Simulation summary

According to r²SCAN, triclinic CrN3Ra2 (space group P-1, no. 2) has a net magnetic moment of 0.0 μB per atom.
According to r²SCAN, monoclinic CoFe (space group Cm, no. 8) has a net magnetic moment of 2.3 μB per atom. In experiments on CoFe (CuZn type, Pm-3m), the saturation moment per atom is 2.35 μB (0 K, ordered state).